{"formula": "SnNi21B20", "sg": "Pm-3m", "xc": "DFT (r2SCAN)", "bulk modulus [GPa]": 210}
{"formula": "BeLi2SiO4", "sg": "I-4", "xc": "r²SCAN+rVV10", "magnetic moment [μB per atom]": 0.00}
{"formula": "Au3LaAs2", "sg": "P-1", "case": "Lu-on-La substitution, 1 in 4", "xc": "hybrid DFT (HSE06)", "remark": "doubtful: it includes the strain energy of another functional's geometry", "substitution energy [eV]": 1.32}
{"formula": "Ta7YO19", "sg": "P-6c2", "xc": "DFT (r2SCAN)", "largest longitudinal e [C/m²]": 0.08, "largest longitudinal d [pC/N]": 1.7, "largest shear d [pC/N]": 3.3, "size of hydrostatic d [pC/N]": 0.0, "largest longitudinal g [mV m/N]": 6.1, "largest thickness coupling k2 [%]": 0.0}